DFT results

| compound | symmetry | method | V/N [Å^3/atom] |
|---|---|---|---|
| ordered Cu2ZnSiTe3.5Se0.5 | P1, no. 1 | DFT-HSE06 | 26 |